Calculated properties

When Na3LiTe2 (Pn-3m) is calculated with PET-OMAD-S (machine-learned potential), the polycrystalline transverse sound velocity is 1.649 km/s and the θ_D^el is 177.6 K.
When PdPt3 (Pm-3m) is calculated with PET-OMAD-S (machine-learned potential), the polycrystalline transverse sound velocity is 1.685 km/s and the θ_D^el is 231.1 K.
When Ta3NbC4 (Pm-3m) is calculated with PET-OMAD-S (machine-learned potential), the polycrystalline transverse sound velocity is 3.391 km/s and the θ_D^el is 506.8 K.
We ran PBEsol on MgHgS2 (P-4m2) (under uniaxial strain of -3% in the [001] direction) and found that its polycrystalline transverse sound velocity is 1.788 km/s and its θ_D^el is 208.9 K.
We ran PBEsol on VZr2N3 (I4/mmm) (remark: not the ground state) and found that its polycrystalline transverse sound velocity is 4.518 km/s and its θ_D^el is 673.5 K.
When SrGaSnH (P3m1) (under uniaxial strain of +1.5% in the [0001] direction) is calculated with PBEsol, the polycrystalline transverse sound velocity is 2.466 km/s and the θ_D^el is 291.3 K.
When B2SbP (P-4m2) is calculated with PBEsol, the polycrystalline transverse sound velocity is 4.725 km/s and the θ_D^el is 635.0 K.
We ran MACE-MPA-0+D3(BJ) (machine-learned potential) on HfTiSn2O8 (Imm2) and found that its polycrystalline transverse sound velocity is 3.626 km/s and its θ_D^el is 527.0 K.
When Sr3CaF8 (Pm-3m) is calculated with PET-OMAD-S (machine-learned potential), the polycrystalline transverse sound velocity is 2.992 km/s and the θ_D^el is 400.6 K.
We ran PET-OMat-S (machine-learned potential) on NaLi5S3 (Imm2) and found that its polycrystalline transverse sound velocity is 3.291 km/s and its θ_D^el is 425.2 K.
We ran PBEsol on Zn2SSe (P-4m2) (+1.5% biaxial strain parallel to (001)) and found that its polycrystalline transverse sound velocity is 2.550 km/s and its θ_D^el is 307.9 K.
When TaAl2B6 (R-3m) is calculated with PBEsol, the polycrystalline transverse sound velocity is 4.772 km/s and the θ_D^el is 765.8 K.
We ran LDA on Hf3TiB8 (P6/mmm) and found that its polycrystalline transverse sound velocity is 5.144 km/s and its θ_D^el is 800.3 K.
We ran PBE on TaNbMo2 (Pmmm) and found that its polycrystalline transverse sound velocity is 2.558 km/s and its θ_D^el is 333.3 K.
When InAl2P2As (I-4m2) is calculated with LDA, the polycrystalline transverse sound velocity is 3.268 km/s and the θ_D^el is 385.8 K.
When LaY3As4 (Pm-3m) is calculated with PBEsol, the polycrystalline transverse sound velocity is 2.933 km/s and the θ_D^el is 331.0 K.
When Ti3NbH8 (Pm-3m) is calculated with PET-OMAD-S (machine-learned potential), the polycrystalline transverse sound velocity is 1.371 km/s and the θ_D^el is 241.9 K.
When Na4Mg3ZnAs4 (I-42m) is calculated with LDA, the polycrystalline transverse sound velocity is 2.587 km/s and the θ_D^el is 309.9 K.
We ran PET-OMAD-S (machine-learned potential) on Ba3Zn2Cd (P-3m1) and found that its polycrystalline transverse sound velocity is 1.619 km/s and its θ_D^el is 166.2 K.
When ScAlN2 (P-4m2) (-2.4% biaxial strain in the (001) plane) is calculated with PBEsol, the polycrystalline transverse sound velocity is 3.734 km/s and the θ_D^el is 547.8 K.
When Fe3Ag (Pm-3m) is calculated with MACE-MPA-0 (machine-learned potential), the polycrystalline transverse sound velocity is 2.429 km/s and the θ_D^el is 341.8 K.
When Na2LiSb (P6_3mc) is calculated with PET-OMAD-S (machine-learned potential), the polycrystalline transverse sound velocity is 1.446 km/s and the θ_D^el is 164.2 K.
We ran PBEsol on Cs4ClF3 (Pm-3m) and found that its polycrystalline transverse sound velocity is 1.469 km/s and its θ_D^el is 155.2 K.
When Hf4Ni4Sn3Ge (P-43m) is calculated with PET-OMAD-S (machine-learned potential), the polycrystalline transverse sound velocity is 2.587 km/s and the θ_D^el is 328.0 K.
We ran PBEsol on Rb6TeSe2 (Immm) and found that its polycrystalline transverse sound velocity is 1.398 km/s and its θ_D^el is 131.2 K.
We ran PET-OMAD-S (machine-learned potential) on Lu3TiN4 (Pm-3m) and found that its polycrystalline transverse sound velocity is 3.861 km/s and its θ_D^el is 555.5 K.
When Mg8Sn3Si (Pm-3m) is calculated with PET-OMAD-S (machine-learned potential), the polycrystalline transverse sound velocity is 2.833 km/s and the θ_D^el is 322.3 K.
When GaAlN2 (P3m1) is calculated with PBEsol, the polycrystalline transverse sound velocity is 4.871 km/s and the θ_D^el is 726.3 K.
We ran PBEsol on KNaI2 (P4/mmm) and found that its polycrystalline transverse sound velocity is 1.449 km/s and its θ_D^el is 142.8 K.
We ran PBEsol on GaBAs2 (P-4m2) (-2.4% uniaxial strain along [110]) and found that its polycrystalline transverse sound velocity is 3.532 km/s and its θ_D^el is 446.9 K.
When KTlAg6Se4 (Cm) is calculated with MACE-MPA-0 (machine-learned potential), the polycrystalline transverse sound velocity is 1.117 km/s and the θ_D^el is 127.9 K.
When Hf3TaB8 (P6/mmm) is calculated with PBEsol, the polycrystalline transverse sound velocity is 4.575 km/s and the θ_D^el is 706.4 K.